HSE06 gives Ti₂GeO₅ in #59 a total magnetic moment of 0.00 μB/formula unit.
r²SCAN predicts that Fe3PdN in Pm-3m has a magnetic moment of 8.79 μB/formula unit.
r²SCAN gives AgMnAlF₆ in #102 (remark: another spin order may be lower) a total spin moment of 5.00 μB per formula unit.
PBE gives Mn₄Al₁₁ in #2 a magnetic moment per formula unit of 0.00 μB.
r²SCAN gives Ta₃WC₄ in #156 a net magnetic moment per f.u. of 0.00 Bohr magnetons.
r2SCAN+rVV10 gives TiMn3RuP4 in Pmc21 (remark: the magnetic order is undecided) a total magnetic moment of 0.00 μB/formula unit.
PBE gives GdCoO2 in R-3m a net magnetic moment of 0.00 μB/formula unit.
PBE gives HfTiVN₃ in #15 (remark: doubtful; another spin order may be lower) a total spin moment of 0.61 μB/formula unit.
r²SCAN gives LaFe₆Pd₂TlSb₂₄ in #148 a net magnetic moment of 0.00 μB per formula unit.
HSE06 gives Ba2AsVO6 in P4/mmm (remark: another spin order may be lower) a net magnetisation of 0.77 μB per formula unit.
PBEsol gives Zr₃Cu₂AlN in #227 a magnetic moment of 0.00 μB per formula unit.
r²SCAN predicts that ScGa3O3 in P21/m has a net magnetisation of 0.00 μB per formula unit.
PBEsol predicts that Mg3Ni2O6 in I4/mmm (remark: another spin order may be lower) has a total magnetic moment of 1.56 μB per formula unit.
PBEsol predicts that GaVSe₄ in #65 has a magnetic moment of 0.19 μB per formula unit.
r²SCAN gives Sr3Nb2O8 in R-3m a total magnetic moment per formula unit of 0.00 μB.
AM05 gives CoCu in #38 (remark: another spin order may be lower) a magnetic moment per formula unit of 1.55 μB.
PBE+U gives CoBi₂TiO₆ in #15 a total magnetic moment of 0.00 μB/formula unit.
PW91 predicts that rutile NiF₂ has a magnetic moment per formula unit of 0.00 μB.
HSE06+D3 gives Cd4TeSe3 in P-43m a net magnetisation of 0.00 μB per formula unit.
r²SCAN gives K₃LiAuO₄ in #15 a total spin moment of 1.00 μB/formula unit.
r²SCAN predicts that Nb₂AlSiAs₂ in #115 has a net moment of 0.00 μB/formula unit.
PBEsol gives Pd₄CuAl₃ in #229 a magnetic moment per formula unit of 0.00 μB.
rev-vdW-DF2 gives Fe₇Co₃PdNi₃ in #99 (remark: another spin order may be lower) a net magnetic moment per f.u. of 25.27 Bohr magnetons.
PBEsol gives EuGe₂ in #139 (remark: another spin order may be lower) a total magnetic moment of 6.79 μB/formula unit.